* orthorhombic BPS4 (boron thiophosphate) (space group #23), (001) slab, terminated by 2 S, with BP beneath: r2SCAN+rVV10 calculated gap at face 2.24 eV
* orthorhombic Zn2SnO4 (dizinc stannate) (space group #65), (111) slab, terminated by 2 O, with Zn beneath: DFT (r2SCAN) calculated gap at face 1.33 eV
* triclinic W2CuLaO8 (10-1) (space group #2), O-terminated, with O beneath: DFT (r2SCAN) calculated gap at face 1.50 eV
* YAgZrS4 (space group Imma), (011) surface, ending in half a plane of Y over Ag: DFT (r2SCAN) calculated gap at face 0.89 eV
* Sr3YFeO6 (space group R-3c), (11-20) surface, ending in 2 Sr over 2 O: r2SCAN+U calculated gap at face 2.10 eV